DFT results

LDA run on ZrTa2 [Fd-3m, No. 227] finished: cell volume V = 459.6 Å³, number of formula units Z = 8
r2SCAN run on Nb4C3N [P2/c, No. 13] finished: unit cell volume (Z = 2) = 178.9 Å³, volume per atom = 11.18 Å³
r2SCAN run on Sr3YBiSe3 [I-43m, No. 217] finished: unit cell volume = 1993 Å³, number of atoms in the cell = 64
r2SCAN run on Ti2Rh5Ga [Pbam, No. 55] finished: unit cell volume = 223.4 Å³, number of atoms in the cell = 16
PBE run on vanadium disilicide [I4/mmm, No. 139] finished: unit cell volume (Z = 2) = 77.04 Å³, volume per atom = 12.84 Å³
r2SCAN run on Ca3Ga8Al3 [Immm] finished: volume of the unit cell = 541.0 Å³, number of atoms in the cell = 28
PBE run on Li2SnWTe6 [R3] finished: conventional cell volume (hexagonal axes, 30 atoms) = 943.4 Å³
PBEsol run on Bi2CoNiO6 [P4mm, No. 99] finished: unit cell volume = 113.6 Å³, number of atoms in the cell = 10
r2SCAN+rVV10 run on Gd3Pt5 [P-62m, No. 189] finished: volume of the unit cell (Z = 1) = 162.4 Å³, volume per atom = 20.30 Å³
r2SCAN+rVV10 run on Sc3GeTe2 [Immm, No. 71] finished: unit cell volume = 285.4 Å³, number of formula units Z = 2
Stillinger-Weber (force field) run on Zn2Cd2SSe2Te [Amm2, No. 38] finished: conventional cell volume = 413.4 Å³, number of formula units Z = 2, volume per atom = 25.84 Å³
r2SCAN run on Ta6Au5C4 [P-3m1] finished: unit cell volume (Z = 1) = 218.2 Å³
r2SCAN run on HfIrSb [P4/nmm, No. 129] finished: unit cell volume (6 atoms) = 132.4 Å³
r2SCAN run on copper [Fm-3m, No. 225] finished: unit cell volume = 46.04 Å³, number of atoms in the cell = 4
r2SCAN+D4 run on NbSeBr3 [P63/m, No. 176] finished: cell volume V = 375.4 Å³, number of atoms in the cell = 10, volume per atom = 37.54 Å³
PET-OMAD-S (machine-learned potential) run on potassium iododichloride [P63/mmc, No. 194] finished: volume of the unit cell (8 atoms) = 328.5 Å³
GFN1-xTB (tight binding) run on carborundum [Ama2, No. 40] finished: volume of the unit cell (16 atoms) = 193.9 Å³
PET-OMAD-S (machine-learned potential) run on HfZr2N3 [I4/mmm] finished: unit-cell volume (12 atoms) = 139.7 Å³, volume per atom = 11.64 Å³
SevenNet-0 (machine-learned potential) run on ZnPdO2 [Pmna] finished: unit cell volume = 101.4 Å³, number of atoms in the cell = 8, volume per atom = 12.68 Å³
rev-vdW-DF2 run on W2Se3S [Cm, No. 8] finished: cell volume V (24 atoms) = 481.3 Å³, volume per atom = 20.05 Å³
PBEsol run on LiCo4PBi2 [P4/mmm, No. 123] finished: unit-cell volume (8 atoms) = 151.3 Å³, volume per atom = 18.92 Å³
EAM (force field) run on CuAu5 [P2/m] finished: unit cell volume (Z = 1) = 96.84 Å³
PET-OMat-S (machine-learned potential) run on TaAgAl2 [I4/mmm, No. 139] finished: unit-cell volume = 134.5 Å³, number of atoms in the cell = 8
revTPSS run on Ti8Si5Ge3 [Cm] finished: unit cell volume (32 atoms) = 480.0 Å³, volume per atom = 15.00 Å³
PBE run on hcp elemental rhodium finished: cell volume V (2 atoms) = 28.25 Å³
r2SCAN+rVV10 run on cobalt fluoride hydroxide [Pmn21, No. 31] finished: cell volume (8 atoms) = 70.80 Å³
LDA run on InGa4N3As2 [R3m, No. 160] finished: cell volume V (hexagonal axes) = 482.4 Å³, number of formula units Z = 3, volume per atom = 16.08 Å³
r2SCAN run on HgInGaS4 [I-4, No. 82] finished: cell volume (14 atoms) = 339.4 Å³
BEEF-vdW run on KAgTe [P-62m, No. 189] finished: unit cell volume = 274.3 Å³, number of formula units Z = 3, volume per atom = 30.47 Å³
PBE+D3(BJ) run on Ti3F6Br5Cl [C2, No. 5] finished: unit cell volume = 732.3 Å³, number of atoms in the cell = 30
HSE06 run on YVN2 [P63/mmc, No. 194] finished: unit-cell volume (8 atoms) = 87.13 Å³
r2SCAN+rVV10 run on BiPtO4 [Pbcn, No. 60] finished: unit cell volume = 316.3 Å³, number of atoms in the cell = 24